Calculated properties

According to PBEsol, quasi-harmonic to first order, Y₄Cr₂NbSbO₁₄ in C2 has an average linear thermal expansion coefficient at 300 K (PBEsol) of 8.0 10⁻⁶/K, a linear thermal expansivity α averaged from 300 K to 1000 K using the PBEsol functional of 9.3 10⁻⁶/K, a GGA-PBEsol mean Grüneisen coefficient at 300 K of 1.56 and an isochoric thermal pressure coefficient at 300 K calculated with the PBEsol functional of 4.20 MPa/K.